Formula  Space group  Theory  Result
Ca2Cu2S5Zr  C2/m  r²SCAN  mean Bader effective charge Q_B of Ca 1.54 e; mean Bader effective charge Q_B of Cu 0.47 e; mean Bader effective charge Q_B of Zr 2.15 e; mean Bader effective charge Q_B of S -1.23 e
K3NaO6Rh2  C2/m  r²SCAN  mean Bader effective charge Q_B of K 0.82 e; mean Bader effective charge Q_B of Na 0.86 e; mean Bader effective charge Q_B of Rh 1.53 e; mean Bader effective charge Q_B of O -1.06 e
C15H17BrN2O4  P21  r2SCAN+rVV10  mean Bader effective charge Q_B of C 0.40 e; mean Bader effective charge Q_B of H 0.09 e; mean Bader effective charge Q_B of O -1.22 e; mean Bader effective charge Q_B of N -1.29 e; mean Bader effective charge Q_B of Br -0.16 e
Ba6RhN  C2/m  r2SCAN+rVV10  mean Bader effective charge Q_B of Ba 0.62 e; mean Bader effective charge Q_B of Rh -1.88 e; mean Bader effective charge Q_B of N -1.84 e